Computed values

According to r2SCAN, hexagonal Ni2Ga (P63/mmc) has a main component Vzz of the EFG tensor at Ga of 5.56 ×10²¹ V/m², a Ga-site field-gradient asymmetry parameter of 0.00, a magnitude of CQ(Ga) of 23.0 MHz and a highest zero-field quadrupole resonance frequency of the Ga nuclei of 11.5 MHz.

According to r²SCAN+rVV10, rhombohedral Fr4ZnAs2 (R-3m) has a main component Vzz of the EFG tensor at Zn of -15.7 ×10²¹ V/m², a Zn-site field-gradient asymmetry parameter of 0.00, a magnitude of CQ(Zn) of 46.3 MHz, a highest zero-field quadrupole resonance frequency of the Zn nuclei of 13.9 MHz, a main component Vzz of the EFG tensor at As of 5.29 ×10²¹ V/m² and an As-site field-gradient asymmetry parameter of 0.00.

According to r²SCAN+rVV10, SrSnAs (P4/nmm) has a main component Vzz of the EFG tensor at Sr of 7.49 ×10²¹ V/m², a Sr-site field-gradient asymmetry parameter of 0.00, a magnitude of CQ(Sr) of 55.3 MHz, a highest zero-field quadrupole resonance frequency of the Sr nuclei of 9.21 MHz, a main component Vzz of the EFG tensor at Sn of -18.1 ×10²¹ V/m² and a Sn-site field-gradient asymmetry parameter of 0.00.

At the r²SCAN+U+rVV10 level, cubic Cs2RbCoCl6 (Fm-3m) shows a main component Vzz of the EFG tensor at Cs of 0.00 ×10²¹ V/m², a main component Vzz of the EFG tensor at Rb of 0.00 ×10²¹ V/m², a main component Vzz of the EFG tensor at Co of 0.00 ×10²¹ V/m², a main component Vzz of the EFG tensor at Cl of 16.9 ×10²¹ V/m², a Cl-site field-gradient asymmetry parameter of 0.00 and a magnitude of CQ(Cl) of 33.3 MHz.

According to r²SCAN+U, triclinic MgFeV(P2O7)2 (P1) has a main component Vzz of the EFG tensor at Mg of -2.09 ×10²¹ V/m², a Mg-site field-gradient asymmetry parameter of 0.35, a magnitude of CQ(Mg) of 10.1 MHz, a highest zero-field quadrupole resonance frequency of the Mg nuclei of 2.95 MHz, a main component Vzz of the EFG tensor at Fe of -4.17 ×10²¹ V/m² and a Fe-site field-gradient asymmetry parameter of 0.71.

According to r2SCAN, orthorhombic HfTaW14 (Cmmm) has a main component Vzz of the EFG tensor at Hf of 2.63 ×10²¹ V/m², a Hf-site field-gradient asymmetry parameter of 0.17, a magnitude of CQ(Hf) of 215 MHz, a highest zero-field quadrupole resonance frequency of the Hf nuclei of 45.9 MHz, a main component Vzz of the EFG tensor at Ta of -4.28 ×10²¹ V/m² and a Ta-site field-gradient asymmetry parameter of 0.64.

At the r2SCAN level, Gd11Ni4In9 (Cmmm) shows a main component Vzz of the EFG tensor at Ni of 6.62 ×10²¹ V/m², a Ni-site field-gradient asymmetry parameter of 0.62, a magnitude of CQ(Ni) of 25.9 MHz and a highest zero-field quadrupole resonance frequency of the Ni nuclei of 13.8 MHz.

At the r2SCAN level, tetragonal Ca4YPd5 (P4/mmm) shows a main component Vzz of the EFG tensor at Y of 1.29 ×10²¹ V/m² and an Y-site field-gradient asymmetry parameter of 0.00.

At the r²SCAN+rVV10 level, orthorhombic CH3CsN2O (P212121) shows a main component Vzz of the EFG tensor at Cs of 8.26 ×10²¹ V/m², a Cs-site field-gradient asymmetry parameter of 0.51, a magnitude of CQ(Cs) of 0.685 MHz, a highest zero-field quadrupole resonance frequency of the Cs nuclei of 0.143 MHz, a main component Vzz of the EFG tensor at C of 2.93 ×10²¹ V/m² and a C-site field-gradient asymmetry parameter of 0.62.

At the r2SCAN level, orthorhombic CaY2Pt (Cmcm) shows a main component Vzz of the EFG tensor at Ca of 2.16 ×10²¹ V/m², a Ca-site field-gradient asymmetry parameter of 0.34, a magnitude of CQ(Ca) of 2.13 MHz, a highest zero-field quadrupole resonance frequency of the Ca nuclei of 0.451 MHz, a main component Vzz of the EFG tensor at Y of -2.69 ×10²¹ V/m² and an Y-site field-gradient asymmetry parameter of 0.62.

At the r2SCAN level, tetragonal CeHg2F8 (I-42m) shows a main component Vzz of the EFG tensor at Ce of 5.83 ×10²¹ V/m² and a Ce-site field-gradient asymmetry parameter of 0.00.

According to r2SCAN, tetragonal Hf3CoRh2 (P4/mmm) has a main component Vzz of the EFG tensor at Co of 0.81 ×10²¹ V/m², a Co-site field-gradient asymmetry parameter of 0.00, a magnitude of CQ(Co) of 8.22 MHz, a highest zero-field quadrupole resonance frequency of the Co nuclei of 1.76 MHz, a main component Vzz of the EFG tensor at Rh of -2.83 ×10²¹ V/m² and a Rh-site field-gradient asymmetry parameter of 0.00.